Calculated properties

Crystal & Space group & System & experiment & Functional & Remark & Result \\
\hline
ClNpO$_{4}$P & C2/m, monoclinic & - & - & r²SCAN+U & - & computed band gap 2.1 eV \\
Ta3Co5 & Cmcm & - & - & r2SCAN & - & largest spin moment within a sphere 1.67 μB; best other order less best altermagnet -15 meV per magnetic atom \\
SbTe$_{2}$Ti$_{2}$ & R$\bar{3}$m, rhombohedral & - & - & r²SCAN+rVV10 & - & field gradient Vzz (Ti) -1.29 ×10²¹ V/m²; field gradient's asymmetry (Ti) 0.00; quadrupole coupling size (Ti) 7.69 MHz; highest NQR line (Ti) 1.65 MHz; field gradient Vzz (Sb) -5.41 ×10²¹ V/m²; field gradient's asymmetry (Sb) 0.00 \\
ordered Sn$_{0.5}$Si$_{3.5}$C & Cm, monoclinic & - & - & GFN1-xTB (tight binding) & - & density of states within about 0.2 eV of the Fermi level 0.048 states/eV per atom \\
IrRhScZn & Pmmm, orthorhombic & - & - & r2SCAN & - & bulk modulus 184 GPa \\
Ag$_{2}$Cl$_{6}$MnSr & R$\bar{3}$, rhombohedral & - & - & r²SCAN+U+rVV10 & - & effective density of valence states at 300 K 6.4e+20 per cm³; distance to the next valence band of its spin 0.00 eV; distance to the valence top of the other spin 0.06 eV \\
ZnAl2O4 spinel & Fd-3m & - & - & HSE06 & - & computed least direct gap 5.99 eV \\
Ba$_{2}$O$_{6}$SnTi & Fm$\bar{3}$m, cubic & -4.5% uniaxial strain along [110], other dimensions held & - & r2SCAN & - & energy relative to the unstrained cell 30.64 meV/atom; uniaxial stress, positive in tension -16.49 GPa \\
Si$_{0.79}$Zr$_{0.16}$Al$_{0.05}$O$_{x}$N$_{y}$ glass (N/(N+O) = 0.46) & - & - & - & r²SCAN+rVV10 & a learned potential made the glass; this method failed its lab check; its conductivities tend to be low & Allen-Feldman thermal conductivity (100 K) 0.419 W/(m K); Allen-Feldman thermal conductivity (150 K) 0.629 W/(m K); Allen-Feldman thermal conductivity (200 K) 0.785 W/(m K); Allen-Feldman thermal conductivity (250 K) 0.901 W/(m K); Allen-Feldman thermal conductivity (400 K) 1.11 W/(m K); Allen-Feldman thermal conductivity (500 K) 1.18 W/(m K) \\
LiEuSiO4 & P21/c & - & - & r²SCAN shifted to the HSE06 gap & - & onset of direct absorption at 1 per μm 3.64 eV; computed onset above band gap 0.08 eV; onset of direct absorption at 10 per μm 3.71 eV; direct absorption at 589 nm 0.00 per μm; efficiency of an ideal solar cell 0.5 μm thick by direct absorption 0.7 % \\
HfPt2Ag & I4/mmm & - & - & r2SCAN & - & states at the Fermi level 0.32 per eV per atom \\
AuNbZn$_{2}$ & P4/mmm, tetragonal & - & - & r2SCAN & - & volume 16 Å³ per atom \\
Ga$_{4}$Ir$_{2}$Rh & I4/mmm, tetragonal & - & - & r2SCAN & - & lattice constant a 6.038 Å; lattice constant c 5.830 Å \\
Li2NbO3 & C2/m & - & - & r2SCAN & - & mean on site force constant (Li) 49 N/m; mean on site force constant (Nb) 481 N/m; mean on site force constant (O) 197 N/m \\
NaCaAt3 & P63/mmc & at 3 GPa & - & PBEsol & - & computed band gap 1.3 eV \\
hexagonal molybdenum phosphide & - & - & - & r2SCAN & - & energy of formation -0.7 eV per atom \\
Se$_{4}$Te$_{4}$WZr$_{3}$ & P3m1, trigonal & - & - & HSE06 & - & density of states within about 0.4 eV of the Fermi level 0.251 states/eV per atom \\
Cs3Bi2ScS6 & C2/m & - & - & r²SCAN+rVV10 & - & field gradient Vzz (Bi) -0.91 ×10²¹ V/m²; field gradient's asymmetry (Bi) 0.31; quadrupole coupling size (Bi) 9.31 MHz; highest NQR line (Bi) 1.54 MHz; field gradient Vzz (Sc) 0.90 ×10²¹ V/m²; field gradient's asymmetry (Sc) 0.28 \\
Ca$_{2}$O$_{6}$ScTa & P2$_{1}$/m, monoclinic & - & - & r2SCAN & without LO-TO splitting & top optical phonon 828 cm⁻¹ \\
GaO$_{12}$Rb$_{2}$Si$_{4}$Y & C2/c, monoclinic & - & - & r2SCAN & - & mean electron mass 0.55 electron masses \\
Cu$_{2}$LaLuO$_{2}$S$_{2}$ & P4mm, tetragonal & - & - & r²SCAN shifted to the HSE06 gap & - & computed onset above band gap 0.06 eV; onset of direct absorption at 10 per μm 3.57 eV; direct absorption at 589 nm 0.00 per μm; efficiency of an ideal solar cell 0.5 μm thick by direct absorption 11.9 % \\
MnO$_{6}$PaTi & C2/c, monoclinic & - & - & r²SCAN+U & - & electron density of states mass 3.0 m_e; effective density of conduction states at 300 K 1.3e+20 per cm³; distance to the next conduction band of its spin 0.23 eV; distance to the conduction bottom of the other spin 1.50 eV; hole mass 2.0 m_e; hole density of states mass 2.8 m_e \\
Pt & Fm-3m & - & plasma energy 6.6 eV (300 K, infrared Drude fit) & PBEsol & - & density of states within about 0.2 eV of the Fermi level 1.790 states/eV per atom; mean Fermi velocity 4.316 10⁵ m/s; Drude plasma energy (mean over directions) 8.863 eV; resistivity times mean free path, ρλ (mean over directions) 3.459 10⁻¹⁶ Ω m² \\
Hf12InAl3 & P4/mmm & - & - & r2SCAN & - & plasma frequency 3.21 eV; rms Fermi velocity 3.23 ×10⁵ m/s; resistivity times mean free path 16.3 ×10⁻¹⁶ Ω m²; lowest plasma frequency 3.10 eV; highest plasma frequency 3.26 eV; resistivity times mean free path along best axis 15.6 ×10⁻¹⁶ Ω m² \\